First-principles data

With r2SCAN+rVV10, we obtain for monoclinic BaTe2 (C2/c) an energy separation between the two highest valence bands of 0.15 eV. With r2SCAN+rVV10, we obtain for tetragonal LiAgIn2Se4 (I-4) an energy separation between the two highest valence bands of 0.00 eV. With r2SCAN meta-GGA, we obtain for La2Ce2O7 (Fd-3m) an energy separation between the two highest valence bands of 0.00 eV. Calculations on KZnBr3·2H2O (P21/c) with r2SCAN meta-GGA yield an energy separation between the two highest valence bands of 0.00 eV.